tetragonal PtCo$_{2}$Zr$_{2}$ (P4/mbm)
functional: DFT-r2SCAN
number of 4d electrons per zirconium atom in filled states: 3.1
zirconium 4d band centre (filled states only, Fermi level at zero): -2.57 eV
number of 3d electrons per cobalt atom in filled states: 7.8
cobalt 3d band centre (filled states only, Fermi level at zero): -2.16 eV
number of 5d electrons per platinum atom in filled states: 8.9
platinum 5d band centre (filled states only, Fermi level at zero): -3.52 eV

orthorhombic VTlO$_{3}$ (Pbcm)
functional: DFT-r2SCAN
number of 6s electrons per thallium atom in filled states: 1.9
DOS-weighted average of E − E$_{VBM}$ over occupied Tl 6s states: -2.26 eV
number of 6p electrons per thallium atom in filled states: 0.5
DOS-weighted average of E − E$_{VBM}$ over occupied Tl 6p states: -2.87 eV
number of 3d electrons per vanadium atom in filled states: 3.0
DOS-weighted average of E − E$_{VBM}$ over occupied V 3d states: -3.11 eV

monoclinic InLaO$_{3}$ (P2$_{1}$/m)
functional: DFT-r2SCAN
number of 5p electrons per indium atom in filled states: 0.7
DOS-weighted average of E − E$_{VBM}$ over occupied In 5p states: -2.47 eV
number of 2p electrons per oxygen atom in filled states: 4.9
DOS-weighted average of E − E$_{VBM}$ over occupied O 2p states: -1.47 eV

tetragonal In$_{4}$CuZr$_{5}$ (P4/mmm)
functional: DFT-r2SCAN
number of 4d electrons per zirconium atom in filled states: 3.2
zirconium 4d band centre (filled states only, Fermi level at zero): -1.64 eV
number of 3d electrons per copper atom in filled states: 9.6
copper 3d band centre (filled states only, Fermi level at zero): -3.35 eV
number of 5s electrons per indium atom in filled states: 1.1
indium 5s band centre (filled states only, Fermi level at zero): -6.19 eV

CsNpF4 (Pnma)
functional: r2SCAN+U
number of 5p electrons per cesium atom in filled states: 5.9
DOS-weighted average of E − E$_{VBM}$ over occupied Cs 5p states: -8.80 eV
number of 6d electrons per neptunium atom in filled states: 0.9
DOS-weighted average of E − E$_{VBM}$ over occupied Np 6d states: -6.18 eV
number of 5f electrons per neptunium atom in filled states: 4.1
DOS-weighted average of E − E$_{VBM}$ over occupied Np 5f states: -0.18 eV

orthorhombic CaSeO$_{4}$ (Cmce)
functional: DFT-r2SCAN
number of 4p electrons per selenium atom in filled states: 1.4
DOS-weighted average of E − E$_{VBM}$ over occupied Se 4p states: -5.19 eV
number of 2p electrons per oxygen atom in filled states: 5.0
DOS-weighted average of E − E$_{VBM}$ over occupied O 2p states: -2.03 eV

triclinic PdBa$_{2}$H$_{2}$S$_{10}$O$_{34}$ (P$\bar{1}$)
functional: DFT-r2SCAN
number of 3p electrons per sulfur atom in filled states: 1.2
DOS-weighted average of E − E$_{VBM}$ over occupied S 3p states: -6.88 eV
number of 2p electrons per oxygen atom in filled states: 4.7
DOS-weighted average of E − E$_{VBM}$ over occupied O 2p states: -3.88 eV

Ba2In6Ge3 (P-62m)
functional: DFT-r2SCAN
number of 4s electrons per germanium atom in filled states: 1.5
germanium 4s band centre (filled states only, Fermi level at zero): -8.17 eV
number of 4p electrons per germanium atom in filled states: 3.1
germanium 4p band centre (filled states only, Fermi level at zero): -2.72 eV